First-principles data

r²SCAN run on NaSrHO (P4/nmm) finished: magnetic moment = 0.00 μB per formula unit
GGA-PBEsol run on Mn3Cr5Co4Ge4 (P-43m, cubic) (remark: doubtful; another spin order may be lower) finished: magnetic moment = 7.09 μB per formula unit
r2SCAN+rVV10 run on double perovskite Sr2ErNbO6 (remark: 4f moments left out) finished: magnetic moment = 0.00 μB per formula unit
GGA-PBEsol run on TiTaO4 (P-4m2, tetragonal) (remark: another spin order may be lower) finished: magnetic moment = 0.89 μB per formula unit
MS-B86bl run on Pd3CoPtNi7 (Pmm2, orthorhombic) (remark: another spin order may be lower) finished: magnetic moment = 8.61 μB per formula unit
WC run on FeNi5As (P4/mmm, tetragonal) (remark: other calculations of this phase find no net moment) finished: magnetic moment = 4.79 μB per formula unit
GGA-PBE run on Ba3SrMn4O12 (P-3m1, trigonal) (remark: not the ground state) finished: magnetic moment = 12.0 μB per formula unit
r²SCAN run on Rb2K2Ni3O6 (C2/m, monoclinic) (remark: another spin order may be lower) finished: magnetic moment = 2.00 μB per formula unit
r2SCAN+U run on Cr3Si2O7 (P-3m1, trigonal) finished: magnetic moment = 0.00 μB per formula unit
GGA-PBEsol run on Sr2PdSn6 (Cmce) finished: magnetic moment = 0.00 μB per formula unit
RPBE run on chromium germanium carbide MAX phase (remark: in its own antiferromagnetic order) finished: magnetic moment = 0.00 μB per formula unit
GGA-PBE run on VFeP (Pnma, orthorhombic) finished: magnetic moment = 0.00 μB per formula unit
optB88-vdW run on La2CrRu3P4 (P-4m2, tetragonal) (remark: another spin order may be lower) finished: magnetic moment = 2.73 μB per formula unit
RPBE run on FeCoB2 (Pmn21, orthorhombic) finished: magnetic moment = 1.07 μB per formula unit
LDA+U run on CdFeO2 (Pmmm, orthorhombic) finished: magnetic moment = 0.00 μB per formula unit
LDA+U run on Ce2NiZrO6 (Fm-3m, cubic) (remark: another spin order may be lower) finished: magnetic moment = 4.0 μB per formula unit
r²SCAN run on Hf4BN2 (Imma, orthorhombic) finished: magnetic moment = 0.00 μB per formula unit
r²SCAN run on PdSi64 (P-43m, cubic) finished: magnetic moment = 0.00 μB per formula unit
r2SCAN+rVV10 run on Na2ZnSiS4 (I-4, tetragonal) finished: magnetic moment = 0.00 μB per formula unit
HSEsol run on CoAu2Ga2 (P3m1, trigonal) (remark: another spin order may be lower) finished: magnetic moment = 1.91 μB per formula unit
r²SCAN run on Sm3CuGeS7 (P63) (remark: 4f moments left out) finished: magnetic moment = 0.00 μB per formula unit
GGA-PBE run on zirconium monophosphide (Fm-3m, cubic) finished: magnetic moment = 0.00 μB per formula unit
GGA-PBE run on Mn7Zn6Ge2 (Fd-3m) (remark: another spin order may be lower) finished: magnetic moment = 20.68 μB per formula unit
r²SCAN run on TaPt5Zn (P4/mmm, tetragonal) finished: magnetic moment = 0.00 μB per formula unit
r²SCAN run on La4Mg3Rh2 (P2/m) finished: magnetic moment = 0.00 μB per formula unit
HSE run on potassium aluminum sulfate (C2/m, monoclinic) finished: magnetic moment = 0.00 μB per formula unit
r²SCAN run on Ba2MgF6 (Fm-3m, cubic) finished: magnetic moment = 0.00 μB per formula unit
r2SCAN+U run on Fe38O39 (P-1, triclinic) finished: magnetic moment = 0.00 μB per formula unit
AM05 run on fct iron platinum finished: magnetic moment = 3.23 μB per formula unit
r²SCAN run on RbFeF3 (P4/mmm) finished: magnetic moment = 0.00 μB per formula unit
r2SCAN+U run on liebenbergite (nickel orthosilicate) (remark: the magnetic order is undecided) finished: magnetic moment = 2.00 μB per formula unit
r²SCAN run on CrFe (P4/nmm) finished: magnetic moment = 2.71 μB per formula unit